Computed values

In4SnO8 [C2/m] (-1.6% uniaxial strain along [001]) was studied in r²SCAN, where its lowest optical phonon frequency at Γ (imaginary shown as negative) equals 63.31 cm-1, its mean electronic dielectric constant ε_∞ equals 4.023 and its static refractive index n(0) averaged over directions equals 2.006. Within r²SCAN, ordered Ge0.25Sn0.625Si0.125 [Cmm2, #35] (+3% biaxial strain in the (001) plane) is found to have a lowest optical phonon frequency at Γ (imaginary shown as negative) of 45.65 cm-1.